First-principles data

calcium copper oxide (Ca4CuO5) (I4/m)
functional: DFT-PBEsol
ΔHf: -2.49 eV/atom

copper aluminum selenide (CuAl5Se8) (P-42m)
functional: DFT-r2SCAN
ΔHf: -0.93 eV/atom

nickel cobalt telluride (NiCoTe4) (C2/m)
functional: r2SCAN+rVV10
ΔHf: -0.22 eV/atom

GdCmV2O8 (I-4m2)
functional: DFT-r2SCAN
ΔHf: -3.21 eV/atom

magnesium vanadium oxide (Mg4VO5) (I4/m)
functional: r2SCAN+U
ΔHf: -2.85 eV/atom

CaNi4SiP2 (P4/mmm)
functional: DFT-r2SCAN
ΔHf: -0.72 eV/atom

BiSbOS2 (Cmc21)
functional: DFT-HSE06
remark: doubtful: it includes the strain energy of another functional's geometry
ΔHf: -0.54 eV/atom

sodium praseodymium ruthenium oxide (NaPr2RuO6) (P21/c)
functional: DFT-r2SCAN
ΔHf: -2.57 eV/atom

Hf6O11F2 (P-1)
functional: DFT-r2SCAN
ΔHf: -3.80 eV/atom

hafnium aluminum niobium nitride (HfAlNbN3) (P-3m1), P-3m1 order with 0% unlike pairs
functional: DFT-HSE06
remark: doubtful: it includes the strain energy of another functional's geometry
ΔHf: -1.29 eV/atom

ordered Mg0.5Zn0.5PbTe2 (Pmm2)
functional: WC
ΔHf: -0.30 eV/atom

thallium rhodium fluoride (TlRhF5) (C2/c)
functional: DFT-r2SCAN
ΔHf: -1.82 eV/atom

Cs2Hg3Ge2S8 (P-1)
functional: r2SCAN+rVV10
ΔHf: -0.67 eV/atom

Pb2Nb2O7 (C2/m)
functional: DFT-HSE06
ΔHf: -2.22 eV/atom

Tl2CdGeS4 (I-42m)
functional: r2SCAN+rVV10
ΔHf: -0.57 eV/atom

Y3ScIn4 (P4/mmm)
functional: DFT-r2SCAN
ΔHf: -0.58 eV/atom

Rb2Cd2Po2S (C2/m)
functional: r2SCAN+rVV10
ΔHf: -0.86 eV/atom

calcium platinum silicide (Ca2Pt8Si) (Amm2)
functional: DFT-r2SCAN
ΔHf: -0.78 eV/atom

manganese hafnium nitride (MnHfN2) (P3m1)
functional: SCAN+rVV10
remark: doubtful: a missing or small moment may come from starting with too little spin, or none
ΔHf: -1.06 eV/atom

titanium zirconium bismuth antimonide (Ti2Zr2BiSb) (Cmcm)
functional: r2SCAN+SOC
ΔHf: -0.36 eV/atom

potassium cobalt antimonide (KCo2Sb2) (I4/mmm)
functional: DFT-r2SCAN
ΔHf: -0.10 eV/atom

AlB3N4 (Amm2)
functional: DFT-PBEsol
ΔHf: -1.03 eV/atom

Sn3S4Se2 (C2/m)
functional: r2SCAN+D3(BJ)
ΔHf: -0.54 eV/atom

2H-LiNbSe2 (P63/mmc)
functional: DFT-r2SCAN
ΔHf: -1.24 eV/atom